Simulation summary

- CuAuV4C2 (space group P-6m2): PBEsol unit cell volume 93.02 Å³, number of atoms in the cell 8